{"formula": "La5Ni3Ga2Si3IF", "sg": "R3m", "xc": "r2SCAN+rVV10", "mass per unit volume [g/cm3]": 6.10, "energy above the convex hull of competing phases [meV per atom]": 57, "cohesive energy per atom [eV per atom]": 5.08, "density of states at the Fermi energy [per eV per atom]": 0.60}
{"formula": "Zr2Co3Ru", "sg": "R-3m", "xc": "r2SCAN + spin-orbit coupling", "net spin magnetization [T]": 0.50}
{"formula": "Ga8Si", "sg": "P2221", "xc": "r2SCAN", "V/N [A^3/atom]": 20.3}
{"formula": "NiTa8C4S8", "sg": "R-3m", "xc": "r2SCAN", "mass per unit volume [g/cm3]": 9.35}
{"formula": "PaRbS4Sn", "sg": "Imma", "xc": "r2SCAN+rVV10", "m*_h,b [m_e]": 0.48, "hole effective mass along [001] [m_e]": 0.90, "m_h* (∥ a) [m_e]": 1.0}
{"formula": "Ga7AlP8", "sg": "F-43m", "case": "at 600 K", "xc": "r2SCAN", "size of cubic forces relative to harmonic forces in per cent for classical thermal motion": 22, "percent 4-phonon contribution to τ⁻¹ of heat-carrying phonons": 18}
{"formula": "FeMn3Sc2", "sg": "P63/mmc", "case": "Mg-for-Sc substitution (Mg_{Sc}), 1 of 12 replaced", "xc": "PBEsol+DMFT", "max. long-lived d moment (PM state) [μB]": 0.595, "highest instantaneous on-site magnetic moment of the d electrons [μB]": 2.133}
{"formula": "Y3NiPt2", "sg": "P21/m", "xc": "r2SCAN", "orbital-resolved DOS at E_F for Y 4d (eV⁻¹ per Y atom)": 0.77, "orbital-resolved DOS at E_F for Ni 3d (eV⁻¹ per Ni atom)": 0.29, "orbital-resolved DOS at E_F for Pt 5d (eV⁻¹ per Pt atom)": 0.13}
{"formula": "VF3·2H2O", "sg": "P21/c", "xc": "r2SCAN+U+rVV10", "energy above the convex hull [meV per atom]": 0.0, "mass per unit volume [g/cm3]": 2.65}
{"formula": "wurtzite gallium mononitride", "sg": "P63mc", "case": "defect pair of a Fe-for-Ga substitution and a Li-for-Ga substitution (Fe_{Ga}–Li_{Ga})", "xc": "HSE06", "total magnetic moment in charge state +1 [μB]": 6, "total magnetic moment in charge state -1 [μB]": 4, "total magnetic moment in charge state -2 [μB]": 5}
{"formula": "Cl4CsMgRb", "sg": "I4mm", "xc": "PBEsol", "remark": "without LO-TO splitting", "highest phonon wavenumber at q = 0 (without LO–TO splitting) [cm^-1]": 270}
{"formula": "TlLuCl6", "sg": "R-3", "xc": "r2SCAN", "mass per unit volume [g/cm3]": 4.63, "cohesive energy per atom [eV per atom]": 3.45}